Crystal, Symmetry, System, Theory, "r2SCAN electron-phonon resistivity at room temperature in the lowest-resistivity direction, including any SOC correction [μΩ-cm]", "Resistivity anisotropy ρ_max/ρ_min (r2SCAN, with any spin-orbit correction)", "ρph(77 K) from Ziman's formula (r2SCAN, with any SOC correction) [μΩ-cm]", "Temperature coefficient of the phonon-limited resistivity at room temperature (r2SCAN, with any spin-orbit correction) [% per K]", "Drude relaxation time at room temperature (r2SCAN, with any spin-orbit correction) [fs]", "ħω_p (r2SCAN, incl. any SOC correction) [eV]"
Rh₃ZnGa₂, P4/mmm, spin-orbit: if heavy, r²SCAN, 3.97, 1.10, 0.63, 0.362, 47.5, 5.02
β-brass (CuZn), -, spin-orbit: if heavy, r²SCAN, 3.93, 1.00, 0.73, 0.352, 12.8, 9.87